Computed values

## CePuI4 (Imma)
r2SCAN+U results
Ce magnetic moment: 1.50 μ_B
Pu magnetic moment: 5.63 μ_B

## FeNbMo<sub>2</sub>Se<sub>8</sub> (#25)
r²SCAN results
mean-field transition temperature T<sub>MF</sub>: 529 K
Weiss temperature θ<sub>W</sub>: 529 K

## 4H-SiC, complex of substitutional vanadium on the silicon site and a carbon-on-silicon antisite
HSE results
binding energy of the complex ((C<sub>Si</sub>–V<sub>Si</sub>)<sup>+1</sup> from C<sub>Si</sub><sup>0</sup> + V<sub>Si</sub><sup>+1</sup>, positive if bound): 0.06 eV
binding energy of the complex ((C<sub>Si</sub>–V<sub>Si</sub>)<sup>0</sup> from C<sub>Si</sub><sup>0</sup> + V<sub>Si</sub><sup>0</sup>, positive if bound): 0.21 eV
binding energy of the complex ((C<sub>Si</sub>–V<sub>Si</sub>)<sup>-1</sup> from C<sub>Si</sub><sup>0</sup> + V<sub>Si</sub><sup>-1</sup>, positive if bound): 0.13 eV

## MgNiBi (P4/nmm)
r²SCAN results
V/N: 19.7 Å3/atom

## CaZn<sub>2</sub>As<sub>2</sub> (#164)
r²SCAN results
G: 41 GPa
Young's modulus (Y): 102 GPa

## LiRaVF<sub>6</sub> (#5)
r2SCAN+U results
effective mass of holes in a direction inclined at 12° to [10−1]: 28 m_e

## RbY<sub>2</sub>AgSe<sub>4</sub> (#63)
r2SCAN+rVV10 results
calculated smallest direct band-gap energy E<sub>g</sub>,dir: 1.65 eV

## La<sub>5</sub>GaTe<sub>8</sub> (#82)
r2SCAN and r2SCAN+rVV10 results
electronic dielectric constant: 11.4
lattice contribution to the static dielectric constant: 20.6
optical index n: 3.37
optical anisotropy Δn: 0.072
normal-incidence reflectivity from ε<sub>∞</sub>: 0.294
electronic polarisability: 83.5 Å³ per formula unit

## V<sub>2</sub>PtS<sub>2</sub>Se<sub>4</sub> (#156)
rVV10 results
elastic tensor component C<sub>13</sub>: 29.65 GPa
elastic tensor component C<sub>33</sub>: 40.33 GPa
elastic tensor component C<sub>44</sub>: 17.11 GPa
maximum atom-resolved spin moment: 1.229 μ_B
Poisson's ratio (Hill): 0.301

## A15 V3Pt (Pm-3n), +2.4% biaxial strain in the (001) plane
MEAM (force field) results
strain energy per atom: 14.71 meV per atom
mean in-plane stress (negative in compression): 6.732 GPa

## Mg<sub>5</sub>Au (#189)
r²SCAN results
number of interstitial electrons per formula unit: 2.39

## Mn<sub>5</sub>P<sub>4</sub> (#87)
r²SCAN results
elastic tensor component C<sub>16</sub>: 15.7 GPa